We ran r2SCAN+rVV10 on amorphous Si0.64N0.36:H (50 at.% H, ρ = 1.859 g/cm³) (remark: a learned potential made the glass; this method failed its lab check; its conductivities tend to be low) and found that its Allen–Feldman κ at 100 K is 0.269 W/(m·K), its Allen–Feldman κ at 150 K is 0.353 W/(m·K), its Allen–Feldman κ at 200 K is 0.415 W/(m·K), its Allen–Feldman κ at 250 K is 0.463 W/(m·K), its Allen–Feldman κ at 400 K is 0.562 W/(m·K) and its Allen–Feldman κ at 500 K is 0.601 W/(m·K).